First-principles data

[PBEsol+DMFT] GaNi2Pd (P4/mmm), (110) in-plane biaxial strain of -0.8%: Sommerfeld constant = 24.840 mJ/(mol K²)